At the r2SCAN level, BaGd₂Si₃O₁₀ (P2₁/m) shows a formation enthalpy of -3.4 eV/atom.

At the r2SCAN level, Mg5RhIr2 (Pbam) shows an electric field gradient V_zz at Rh of 8.44 ×10²¹ V/m² and a η of the EFG at Rh of 0.35.

According to r²SCAN0, cyanospinel K₂Zn(CN)₄ has a single-crystal elastic constant C33 of 27.4 GPa, a single-crystal elastic constant C44 of 3.7 GPa and a single-crystal elastic constant C66 of 3.7 GPa.

According to HSE06+SOC, electron carriers in SbS₂ (C2/m) has a peak thermoelectric power factor per relaxation time at 300 K for a thermopower magnitude of 100 μV/K or more of 11 ×10¹⁰ W/(m K² s).

At the r2SCAN level, LaZn₄Si₃ (P4/mmm) shows a Bader volume averaged over La sites of 21.9 Å3, a Bader volume averaged over Zn sites of 15.2 Å3 and a Bader volume averaged over Si sites of 20.1 Å3.

According to r2SCAN, the (312̄) surface plane of Ti₅Te₈ (C2/m) has a γ_surf of 0.4 J m-2.

According to r2SCAN, CsRbHgF6 (P3m1) has a conduction-band density-of-states effective mass of 17 m0, an effective DOS N_c (T = 300 K) of 1.7e+21 cm^-3, a gap to the next-higher conduction band in the same spin channel of 0.03 eV, a valence-band hole effective mass of 23 m0, a hole DOS mass m_dh of 18 m0 and an effective density of states at the valence band edge at 300 K of 1.9e+21 cm^-3.

According to LDA, ilmenite LiNbO₃ has a theoretical band gap E_g of 3.9 eV. As measured, LiNbO3 (R3c) has an optical gap of 3.8 eV (optical absorption).

At the r2SCAN level, a neutral vacant Sb site in Li₂PtSb (F4̄3m) shows a total magnetic moment difference (cell with one vacancy minus perfect cell) of 0.00 μB.

At the SevenNet-l3i5 (machine-learned potential) level, Zn₂AlBiO₆ (R3) shows an arithmetic mean of the Voigt and Reuss shear moduli of 68.17 GPa, an E_Hill of 179.8 GPa, a single-crystal elastic constant C11 of 283.9 GPa, a single-crystal elastic constant C12 of 135.3 GPa, a single-crystal elastic constant C13 of 106.8 GPa and a single-crystal elastic constant C33 of 237.1 GPa.

At the r2SCAN level, Zr4BiSbAs2 (P-6m2) shows a formation enthalpy of -1.1 eV/atom.

According to r²SCAN shifted to the HSE06 gap+SOC, Rb₃KPo₂ (P4̄m2) has a n(0) of 2.01, a high-frequency dielectric constant of 4.05, a refractive index n (λ = 589 nm) of 2.31, a birefringence Δn at long wavelengths of 0.000, a birefringence at 589 nm of 0.001 and an absorption threshold for vertical transitions at α = 1 μm⁻¹ of 1.84 eV.